Simulation summary

According to r2SCAN+rVV10, AgNa3O2 (space group R-3c, no. 167) has a unit cell volume (hexagonal axes, Z = 6) of 548.3 Å³. According to PET-OMat-S+D3(BJ) (machine-learned potential), Ca4P2ClI (space group R-3m, no. 166) has a unit cell volume (hexagonal axes) of 635.4 Å³ and a number of formula units Z of 3. According to PBEsol, Al2YSi2 (space group P-3m1, no. 164) has a unit cell volume (5 atoms) of 98.09 Å³ and a volume per atom of 19.62 Å³. At the r2SCAN+U level, NaFe2O3 (space group C2/m) shows a unit cell volume of 125.3 Å³ and a number of formula units Z of 2. At the GFN1-xTB (tight binding) level, Al2In2NP3 (space group Pmm2, no. 25) shows a unit cell volume of 169.0 Å³ and a number of formula units Z of 1. At the r2SCAN+rVV10 level, Ba3Rh(CN)3 (space group P63/m) shows a unit cell volume of 426.6 Å³ and a number of formula units Z of 2. At the r2SCAN level, AgGa2AsS2 (space group P-4m2) shows a unit cell volume of 264.0 Å³ and a number of formula units Z of 2. At the PBEsol level, Al2YScO6 (space group P-3m1, no. 164) shows a unit cell volume of 110.0 Å³ and a number of formula units Z of 1. At the PET-OMat-S (machine-learned potential) level, Al3Co5Fe4 (space group Imm2, no. 44) shows a unit cell volume (24 atoms) of 276.0 Å³. According to PBEsol, Bi2PdY (space group P4/nmm, no. 129) has a unit cell volume of 194.9 Å³ and a number of formula units Z of 2. At the LDA level, rock-salt TiN (space group Fm-3m, no. 225) shows a unit cell volume (Z = 4) of 72.70 Å³ and a volume per atom of 9.088 Å³. According to r2SCAN, Ca4LaO10B3 (space group Cm, no. 8) has a unit cell volume (36 atoms) of 464.0 Å³. According to r2SCAN+rVV10, Zn3Sb2P4 (space group Pna2_1, no. 33) has a unit cell volume of 830.2 Å³ and a number of atoms in the cell of 36. At the r2SCAN+U+rVV10 level, Rb2NaNiCl6 (space group P-3m1) shows a unit cell volume of 259.4 Å³ and a number of atoms in the cell of 10. According to r2SCAN, Hf4Se (space group I-42d, no. 122) has a unit cell volume of 423.3 Å³ and a number of formula units Z of 4. According to r2SCAN+U, TlRa2LaCu2O7 (space group Pmm2) has a unit cell volume (Z = 1) of 204.1 Å³ and a volume per atom of 15.70 Å³. According to HSE06, ZnBi2 (space group P-3m1) has a unit cell volume of 82.90 Å³ and a number of formula units Z of 1. According to r2SCAN+SOC, AlAu2Mg (space group P4/mmm, no. 123) has a unit cell volume of 65.99 Å³, a number of formula units Z of 1 and a volume per atom of 16.50 Å³. According to r2SCAN, HoCd (space group Pm-3m) has a unit cell volume (2 atoms) of 50.72 Å³ and a volume per atom of 25.36 Å³. At the PBEsol level, Ti2HfWO8 (space group P2, no. 3) shows a unit cell volume of 147.8 Å³ and a number of atoms in the cell of 12. According to r2SCAN, Ta4Ge (space group C2, no. 5) has a unit cell volume (120 atoms) of 2132 Å³ and a volume per atom of 17.77 Å³. According to r2SCAN, TlFr2Sb (space group Fm-3m, no. 225) has a unit cell volume of 761.1 Å³ and a number of formula units Z of 4. At the r2SCAN level, TcO2 (space group P4_2/mnm, no. 136) shows a unit cell volume of 66.36 Å³ and a number of atoms in the cell of 6. According to PBEsol, In2NbZr3C2 (space group P3m1, no. 156) has a unit cell volume (Z = 1) of 137.9 Å³ and a volume per atom of 17.24 Å³. At the r2SCAN level, Rb2CeF6 (space group Immm) shows a unit cell volume (18 atoms) of 335.9 Å³. At the r2SCAN level, InTlS2 (space group I222, no. 23) shows a unit cell volume (16 atoms) of 419.0 Å³. According to r2SCAN+D3(BJ)-ATM, CsCl3 (space group R-3m) has a unit cell volume (hexagonal axes, 12 atoms) of 377.8 Å³. At the HSE06 level, Zn6S5Se (space group Pmm2, no. 25) shows a unit cell volume (Z = 1) of 245.8 Å³. According to PBEsol, ZrTi4Co (space group P4/mmm) has a unit cell volume (6 atoms) of 96.85 Å³. At the r2SCAN+rVV10 level, In3AgBa6 (space group Amm2, no. 38) shows a unit cell volume (20 atoms) of 849.6 Å³. According to r2SCAN, Hg2MgTb3 (space group Cmmm, no. 65) has a unit cell volume of 310.0 Å³, a number of formula units Z of 2 and a volume per atom of 25.83 Å³. At the r2SCAN+rVV10 level, Mo2MgS7 (space group P-42_1m, no. 113) shows a unit cell volume of 572.2 Å³, a number of formula units Z of 2 and a volume per atom of 28.61 Å³.